DFT results

rhombohedral Co3VSe4 [R3m] | r²SCAN | first-neighbor distance r(Co–Se) 2.35 angstrom | first-neighbor distance r(V–Se) 2.37 angstrom
monoclinic La5As4Te [C2/m] | r²SCAN+rVV10 | first-neighbor distance r(La–As) 3.02 angstrom | first-neighbor distance r(La–Te) 3.22 angstrom
Ti2Ta6W [P-3m1] | r²SCAN | shortest Ta–Ta distance 2.79 angstrom | first-neighbor distance r(Ta–W) 2.81 angstrom | first-neighbor distance r(Ti–Ta) 2.81 angstrom
hexagonal Y2MnAl3 [P6_3/mmc] | r²SCAN | first-neighbor distance r(Mn–Al) 2.75 angstrom | first-neighbor distance r(Y–Al) 3.19 angstrom
orthorhombic Mn5Al2B2 [Cmce] | r²SCAN | shortest B–B distance 1.79 angstrom | first-neighbor distance r(Mn–B) 2.16 angstrom | first-neighbor distance r(Mn–Al) 2.58 angstrom
monoclinic Tl3PaV2Se6 [C2/m] | r²SCAN+rVV10 | first-neighbor distance r(V–Se) 2.66 angstrom | first-neighbor distance r(Pa–Se) 2.77 angstrom | first-neighbor distance r(Tl–Se) 3.22 angstrom
FeCo5 [P-62m] | r²SCAN | shortest Co–Co distance 2.46 angstrom | first-neighbor distance r(Fe–Co) 2.47 angstrom
Cs4PoS [P4/mmm] | r²SCAN+rVV10 | first-neighbor distance r(Cs–S) 3.58 angstrom | first-neighbor distance r(Cs–Po) 3.83 angstrom
Sr2Cu3O4I2 [I4/mmm] | r²SCAN+U | first-neighbor distance r(Cu–O) 1.96 angstrom | first-neighbor distance r(Sr–O) 2.60 angstrom | first-neighbor distance r(Sr–I) 3.35 angstrom
orthorhombic Nb3FeB7 [Cmcm] | r²SCAN | shortest B–B distance 1.71 angstrom | first-neighbor distance r(Fe–B) 2.15 angstrom | first-neighbor distance r(Nb–B) 2.38 angstrom
monoclinic Sc2MgSn3 [C2/c] | r²SCAN | first-neighbor distance r(Sc–Sn) 2.98 angstrom | first-neighbor distance r(Mg–Sn) 2.99 angstrom
tetragonal Ba8Bi5S [I-4] | r²SCAN+rVV10 | first-neighbor distance r(Ba–S) 3.31 angstrom | first-neighbor distance r(Ba–Bi) 3.48 angstrom
tetragonal Ca2LaAl [P4mm] | r²SCAN | first-neighbor distance r(La–Al) 3.24 angstrom | first-neighbor distance r(Ca–Al) 3.25 angstrom | shortest Ca–Ca distance 3.73 angstrom
monoclinic TlEu(CO3)2 [C2/c] | r²SCAN | first-neighbor distance r(C–O) 1.26 angstrom | first-neighbor distance r(Eu–O) 2.36 angstrom | first-neighbor distance r(Tl–O) 2.84 angstrom
TlCrWO6 [P312] | r²SCAN+U | first-neighbor distance r(W–O) 1.92 angstrom | first-neighbor distance r(Cr–O) 1.98 angstrom | first-neighbor distance r(Tl–O) 2.27 angstrom
trigonal Hf2NiCu3In2 [P3m1] | r²SCAN | shortest Cu–Cu distance 2.44 angstrom | first-neighbor distance r(Ni–Cu) 2.49 angstrom | first-neighbor distance r(Ni–In) 2.59 angstrom | first-neighbor distance r(Cu–In) 2.62 angstrom | first-neighbor distance r(Hf–Ni) 2.64 angstrom | first-neighbor distance r(Hf–Cu) 2.69 angstrom